Computed values

amorphous La51Si49 oxide
functional: r2SCAN meta-GGA
remark: a learned potential made the glass
calculated Eg (with band tails): 4.480 eV

amorphous Si72Sr28 oxide
functional: HSE06 hybrid DFT
remark: a learned potential made the glass
calculated Eg (with band tails): 5.370 eV

a-Si0.49Al0.28Ta0.13Sc0.1O1.711N0.109
functional: HSE06 hybrid DFT
remark: a learned potential made the glass
calculated Eg (with band tails): 4.763 eV